First-principles data

a-Ge0.29Se0.46S0.25; r²SCAN+rVV10 (remark: a learned potential made the glass; its conductivities tend to be high); Cahill minimum lattice thermal conductivity at room temperature: 0.27 W m⁻¹ K⁻¹; glass-limit thermal conductivity from Cahill's formula for T ≫ Θ_D: 0.28 W m⁻¹ K⁻¹; longitudinal sound speed c_L: 2.26 km s⁻¹; shear wave velocity: 1.27 km s⁻¹
Ba2CuSe3 (space group Amm2); DFT (r2SCAN); D_calc: 5.41 g/cc; signed distance to the hull of all other phases (positive above): 104 meV/atom; cohesive energy (E_coh): 4.16 eV atom⁻¹
LuSeF (space group Pnma); DFT (r2SCAN); convex hull distance ΔE_hull: 0.0 meV/atom; cohesive energy (E_coh): 5.70 eV atom⁻¹; D_calc: 7.46 g/cc
SbTe2Se6 (space group C2/m); r²SCAN+rVV10; intensity reflection coefficient at 450 nm: 55 %; intensity reflection coefficient at 550 nm: 51 %; intensity reflection coefficient at 633 nm: 49 %; intensity reflection coefficient at 650 nm: 49 %
Hf3Zr2Ge3 (space group P63/mcm); DFT (r2SCAN); elastic shear modulus: 81 GPa; modulus of elasticity: 203 GPa
bismuth diselenide (space group C2/m); r²SCAN and r²SCAN+rVV10; high-frequency relative permittivity: 15.0; phonon contribution to the static permittivity: 37.1; optical index n: 3.87; birefringence: 0.895; below-gap reflectance: 0.347; electronic dipole polarizability: 16.4 Å³ per formula unit
PtAuAl4 (space group P4/mmm); DFT (r2SCAN); superconducting energy gap: 0.036 meV; superconducting London penetration depth: 30 nm; coherence length: 4500 nm; γ (with electron-phonon mass enhancement): 6.7 mJ/(K² mol of formula units); N_↑(E_F) + N_↓(E_F): 0.34 per eV per atom; ħω_p: 7.7 eV
Ba2ZnTe2F2 (space group P-4m2); hybrid DFT (HSE06); high-frequency relative permittivity: 5.06; optical index n: 2.25; birefringence: 0.282; below-gap reflectance: 0.148; electronic dipole polarizability: 25.3 Å³ per formula unit
BaThSb2 (space group R-3m); r²SCAN+rVV10; Th quadrupolar coupling magnitude: 148 MHz; highest ν_NQR(Th): 44.3 MHz; V_zz(Sb): 0.76 ×10²¹ V/m²; quadrupole asymmetry parameter for antimony: 0.00; Sb quadrupolar coupling magnitude: 9.95 MHz; highest ν_NQR(Sb): 2.98 MHz
Hf2Nb3P2 (space group C2/m); DFT (r2SCAN); plasma energy: 3.28 eV; RMS Fermi velocity: 3.99 ×10⁵ m/s; product of electrical resistivity ρ and carrier mean free path λ: 19.4 ×10⁻¹⁶ Ω m²; lowest Drude plasma frequency: 3.24 eV; maximum plasma frequency: 3.32 eV; resistivity–mean free path product along the best axis: 17.7 ×10⁻¹⁶ Ω m²
TlAuI2 (space group C2/m); DFT (PBEsol); volume per atom: 39.0 Å³ per atom
BaSr2La9Cu6N12 (space group Amm2); DFT (r2SCAN); magnetic moment per atom: 0.00 μB per atom
CaBi2O4 (space group C2/m); DFT (r2SCAN); convex hull distance ΔE_hull: 27 meV/atom; cohesive energy (E_coh): 4.42 eV atom⁻¹; D_calc: 7.15 g/cc; ΔH_f (incl. SOC): -1.729 eV atom⁻¹
BaO2 (space group P21/c); DFT (r2SCAN); convex hull distance ΔE_hull: 73 meV/atom; cohesive energy (E_coh): 4.59 eV atom⁻¹; D_calc: 5.31 g/cc; vs measured: BaO2 (tetragonal, I4/mmm): density = 5.43 g/cm³
TiSnS2 (space group P3m1); r²SCAN+rVV10; density of states at the Fermi energy: 0.59 per eV per atom
Zr2C (space group R-3m); r²SCAN+D3(BJ)+SOC; volume per atom: 17.1 Å³ per atom